Simulation summary

triclinic NaLaSn$_2$(P$_2$Se$_6$)(P$_2$S$_6$) in P1 / r2SCAN / rigidity modulus 13 GPa / elastic modulus 33 GPa
tetragonal Ti$_3$Mn$_2$Al in P4/mmm / r2SCAN / rigidity modulus 78.7 GPa / elastic modulus 203 GPa / Poisson's ratio σ 0.29 / density 5.51 g cm⁻³ / B 159 GPa / universal anisotropic index 0.25